Calculated properties

Formula  Symmetry  Case  Method  Remark  Result
Al3PAsSb  Cm  at 1 GPa  DD-RSH-CAM  -  theoretical direct band gap 1.458 eV
cubic Ag3 Sb4 Sc3  I-43d, cubic  -  r2SCAN meta-GGA  -  Sc 3d orbital occupancy per atom 1.8; scandium 3d band centre (filled states only, valence band top at zero) -1.77 eV; Ag 4d orbital occupancy per atom 9.7; silver 4d band centre (filled states only, valence band top at zero) -5.66 eV; Sb 5s orbital occupancy per atom 1.7; antimony 5s band centre (filled states only, valence band top at zero) -9.25 eV
orthorhombic Mo1 Ni1 O4  Cmcm, orthorhombic  -  r2SCAN+U and HSE06  -  ωLO,max 993 cm-1
Bi2(CN2)3  R-3c  -  r2SCAN meta-GGA  -  theoretical Eg 2.38 eV
orthorhombic Au2 Rb6 S1  Pnnm, orthorhombic  -  r2SCAN meta-GGA  -  theoretical band gap with SOC 0.00 eV
orthorhombic Au5 La2 Pd5  Pmmm, orthorhombic  -  r2SCAN meta-GGA  -  theoretical band gap with SOC 0.00 eV
AgTaO3  R3c  -  r2SCAN meta-GGA  -  one-dimensional r.m.s. amplitude of vibration of silver atoms at 0 K 0.045 Å; one-dimensional r.m.s. amplitude of vibration of tantalum atoms at 0 K 0.029 Å; one-dimensional r.m.s. amplitude of vibration of oxygen atoms at 0 K 0.060 Å
orthorhombic Bi1 Ca2 Ir1 O8  Cmmm, orthorhombic  -  r2SCAN with spin–orbit coupling  The undoped crystal's own electrons and holes change the coefficient by 10 μV/K or more up to 10¹⁹ per cm³ at 600 K and up to 10²⁰ at 900 K, and the second set's often at heavier doping and lower temperature too. Those values hang on the gap, and on giving electrons and holes the same relaxation time. r2SCAN usually makes a gap too narrow. HSE06 gives these bands a gap of 1.25 eV  intrinsic σ/τ at 300 K 0.0011 ×10¹⁸ per Ω m s; intrinsic σ/τ at 600 K 0.21 ×10¹⁸ per Ω m s; intrinsic σ/τ at 900 K 1.2 ×10¹⁸ per Ω m s
Na3BO3  P21/c  electrons  r2SCAN with spin–orbit coupling  -  Seebeck coefficient at 300 K and a carrier concentration of 1e+18 cm⁻³ -408 uV/K; Seebeck coefficient at 300 K and a carrier concentration of 1e+19 cm⁻³ -217 uV/K; Seebeck coefficient at 300 K and a carrier concentration of 1e+20 cm⁻³ -70 uV/K
triclinic B4 La2 O9  P-1, triclinic  -  r2SCAN meta-GGA  -  volume per atom 10.3 Å^3/atom
CsDy(C2O4)(SO4)·H2O  P21/c  -  r2SCAN+rVV10 shifted to the HSE06 gap  -  static index of refraction (electronic only) 1.62; high-frequency dielectric constant 2.63; n(589 nm) 1.63; Δn (long-wavelength limit) 0.103; birefringence value (Δn) at λ = 589 nm 0.110; Abbe number Vd 63
amorphous In51Si26Sn23 oxide  -  -  r2SCAN+rVV10  a learned potential made the glass  site-averaged In Born charge 3.28 e; site-averaged O Born charge -1.97 e; site-averaged Si Born charge 3.29 e; site-averaged Sn Born charge 3.96 e